First-principles data

Task: estimate the MACE-MPA-0 (machine-learned potential) result for Co5Pb [No. 65].
Answer: unit cell volume (12 atoms) 157.4 Å³

Q: What does r2SCAN meta-GGA give for SrLaFe2O5 [No. 123]?
A: The volume of the unit cell is 117.3 Å³, the number of formula units Z is 1 and the volume per atom is 13.03 Å³.